Computed values

| formula | symmetry | system | theory | result |
|---|---|---|---|---|
| ordered Ba$_{0.75}$Sr$_{0.2}$Ca$_{0.05}$ | P4/mmm, #123 | - | DFT (r2SCAN) | Bader volume averaged over Ba sites 58.2 Å^3; Bader volume averaged over Sr sites 70.9 Å^3; Bader volume averaged over Ca sites 78.5 Å^3 |
| sulvanite Cu3NbS4 | P-43m | holes | HSE06 with spin–orbit coupling | thermoelectric power at 900 K and a carrier density of 1e+18 cm⁻³ 744 μV K⁻¹; thermoelectric power at 900 K and a carrier density of 1e+19 cm⁻³ 545 μV K⁻¹; thermoelectric power at 900 K and a carrier density of 1e+20 cm⁻³ 349 μV K⁻¹; thermoelectric power at 900 K and a carrier density of 1e+21 cm⁻³ 162 μV K⁻¹ |